Simulation summary

| Formula | Space group | Method | Remark | Result |
|---|---|---|---|---|
| Lu2TiO5 | Cmcm | PBEsol | - | unit-cell volume (Z = 4) 438.9 Å³; volume per atom 13.72 Å³ |
| BiSb7 | R3m | r²SCAN | - | volume of the conventional unit cell (hexagonal axes) 781.0 Å³; number of formula units Z 3 |
| PtBi2 | I4/mmm | PBEsol | - | conventional cell volume 145.9 Å³; number of formula units Z 2; volume per atom 24.32 Å³ |
| Zr2PtPdGa2 | P-6m2 | MACE-MPA-0 (machine-learned potential) | - | volume of the conventional unit cell (Z = 1) 104.6 Å³; volume per atom 17.43 Å³ |
| V4Mn3Ru | Pmmm | MS-PBEl | - | volume of the conventional unit cell 97.43 Å³; number of formula units Z 1 |
| KGaSb4 | Pnma | r2SCAN+rVV10 | - | volume of the unit cell 778.6 Å³; number of formula units Z 4 |
| In2SbBi | P4mm | PBE+D3(BJ) | - | cell volume (Z = 1) 113.5 Å³ |
| HfNb2TaN4 | P3m1 | HSE06 | - | cell volume V (8 atoms) 85.62 Å³; volume per atom 10.70 Å³ |
| In2Al2PSb3 | R3m | HSE06 | - | volume of the unit cell (hexagonal axes) 712.8 Å³; number of formula units Z 3 |
| Pb2Hg2SSe3 | Cm | SCAN+rVV10 | doubtful: it relaxed to a cell whose proportions differ from the given one's by over 8% | volume of the conventional unit cell 429.0 Å³; number of atoms in the cell 16; volume per atom 26.81 Å³ |
| Gd12Ta3PO28 | C2/m | r²SCAN | - | unit-cell volume (Z = 2) 1162 Å³ |
| scheelite-type yttrium vanadate | I41/a | r2SCAN+rVV10 | - | unit cell volume (24 atoms) 281.0 Å³; volume per atom 11.71 Å³ |
| stishovite (silicon(IV) oxide) | - | r²SCAN | - | volume of the unit cell 46.74 Å³; number of formula units Z 2 |
| TaFeCoGa | F-43m | MACE-MPA-0 (machine-learned potential) | - | conventional cell volume (16 atoms) 208.5 Å³; volume per atom 13.03 Å³ |
| ZrTaC2 | R-3m | LDA | - | volume of the unit cell (hexagonal axes) 139.2 Å³; number of formula units Z 3 |
| PbGeAs2 | I-42d | PET-MAD-S 1.6 (machine-learned potential) | doubtful: it relaxed to a cell whose proportions differ from the given one's by over 8% | conventional cell volume 428.4 Å³; number of atoms in the cell 16 |
| Hf4SnSe6Te4 | P3m1 | rev-vdW-DF2 | - | volume of the unit cell 410.2 Å³; number of formula units Z 1; volume per atom 27.35 Å³ |
| AlGaSb2 | P3m1 | PBEsol | - | cell volume V 115.4 Å³; number of formula units Z 1 |
| Ba2Sr8Mg | C2/m | PET-MAD-S 1.6 (machine-learned potential) | - | unit cell volume (Z = 2) 1186 Å³; volume per atom 53.89 Å³ |
| Ga3Se | R-3m | r2SCAN+rVV10 | - | cell volume (hexagonal axes) 235.1 Å³; number of atoms in the cell 12 |
| Sc3InN4 | Cmmm | r²SCAN | - | conventional cell volume 187.2 Å³; number of formula units Z 2; volume per atom 11.70 Å³ |
| Cr3Tc2C4 | R3m | r²SCAN | - | conventional cell volume (hexagonal axes) 249.8 Å³; number of formula units Z 3; volume per atom 9.250 Å³ |
| Sr3CaMg2Se6 | C2 | AM05 | - | unit cell volume 629.5 Å³; number of formula units Z 2 |
| NbMoGe2 | Imm2 | PET-OMat-S (machine-learned potential) | - | volume of the unit cell 137.4 Å³; number of formula units Z 2 |
| Cs2Pb2I5Br | Amm2 | PBEsol | - | cell volume V 908.5 Å³; number of formula units Z 2 |
| InHF2 | C2/m | PBEsol | - | volume of the unit cell (8 atoms) 148.9 Å³ |
| HfRuIrAl | F-43m | HSEsol | - | unit-cell volume (16 atoms) 236.5 Å³; volume per atom 14.78 Å³ |
| ScCo3Al6Si2 | P6/mmm | r²SCAN | - | unit cell volume 166.6 Å³; number of formula units Z 1 |
| rock-salt TiN | Fm-3m | PW91 | - | unit-cell volume 77.03 Å³; number of atoms in the cell 8 |
| NiPdSi2 | P4mm | r²SCAN | - | cell volume V (4 atoms) 51.26 Å³ |
| In3B3Sb5As | P3m1 | PET-OMAD-S (machine-learned potential) | - | unit cell volume (Z = 1) 272.9 Å³ |
| Y4NiCu3Si4 | Pmm2 | r²SCAN | - | unit cell volume (12 atoms) 222.8 Å³ |